Calculated properties

Compound & Space group & Theory & Coefficient of the T-linear term in the electronic heat capacity [mJ/(mol K²)] \\
\hline
ordered Fe2Se0.5S2.5 & C2 & PBEsol+DMFT & 4.960 \\